Calculated properties

Formula  Method  Energy per unit area to separate the interface into unrelaxed slabs [J/m²]  Interfacial separation d_int [Å]  Work function Φ of the contact [eV]  E_vac(with sheet) − E_vac(without sheet) [eV]
iridium(111)/ML tin selenide junction  r2SCAN+rVV10  1.70  2.43  5.64  -1.46